{"formula": "Ba4Ga3Ge", "sg": "Pmm2", "case": "neutral Ga vacancy (site 2 of 3), 32-atom cell", "xc": "SOGGA11", "D(E) averaged from about 0.4 eV below to about 0.4 eV above EF [states/eV per atom]": 0.825}
{"formula": "KU2Se6", "sg": "Immm", "xc": "DFT-PBEsol", "D(E) averaged from about 0.4 eV below to about 0.4 eV above EF [states/eV per atom]": 1.291, "spin polarization around the Fermi energy [%]": 87.17, "largest atomic spin magnetic moment [μ_B]": 1.696}